DFT results

r2SCAN meta-GGA predicts that S on O's site next to interstitial Cu in monoclinic HfO2 (P21/c) (remark: a level of S_O–Cu_i may be missing) has a complex binding energy ((S_O-Cuᵢ)[4+] formed from S_O[2+] + Cuᵢ[2+], isolated defects minus complex) of -0.52 eV, a complex binding energy ((S_O-Cuᵢ)[2+] formed from S_O[0] + Cuᵢ[2+], isolated defects minus complex) of 0.53 eV, a complex binding energy ((S_O-Cuᵢ)[+] formed from S_O[0] + Cuᵢ[+], isolated defects minus complex) of 0.75 eV and a complex binding energy ((S_O-Cuᵢ)[-] formed from S_O[0] + Cuᵢ[-], isolated defects minus complex) of 0.88 eV.